Simulation summary

monoclinic GaFe₅ in C2/m, No. 12; r²SCAN; unit cell volume 143.5 Å³; number of formula units Z 2
orthorhombic VLi₂Se₂ in I222, No. 23; PBEsol; unit cell volume 405.4 Å³; number of atoms in the cell 20; volume per atom 20.27 Å³
V4Nb4Mo in I4/mmm; PET-OMat-S (machine-learned potential); unit-cell volume 286.7 Å³; number of atoms in the cell 18; volume per atom 15.93 Å³
rhombohedral In₂Al₂As₃Bi in R3m, No. 160; GFN1-xTB (tight binding); unit cell volume (hexagonal axes, Z = 3) 644.2 Å³; volume per atom 26.84 Å³
TiNbSn2 in P1; r²SCAN; volume of the unit cell (Z = 11) 891.0 Å³
trigonal Be₄Eu₃Si₂As₂ in P3̄m1, No. 164; r2SCAN+rVV10; cell volume V 207.5 Å³; number of formula units Z 1
tetragonal Al₂LuYO₆ in I4̄2m, No. 121; PBE; volume of the conventional unit cell (20 atoms) 201.7 Å³
cubic MoNb in Pm3̄m, No. 221; MS2; conventional cell volume 32.98 Å³; number of formula units Z 1; volume per atom 16.49 Å³
tetragonal HgPbS₂ in P4/mmm, No. 123; r²SCAN; unit cell volume (Z = 2) 197.9 Å³; volume per atom 24.74 Å³
Cu2CrBr6 in R3; optPBE-vdW; cell volume (hexagonal axes) 725.8 Å³; number of formula units Z 3
rhombohedral Ti₁₆Zn₁₅MgO₄₈ in R3, No. 146; HSEsol; unit cell volume (hexagonal axes) 2390 Å³; number of formula units Z 3
tetragonal SnCd₄O₅ in I4, No. 79; SOGGA; unit cell volume 268.2 Å³; number of atoms in the cell 20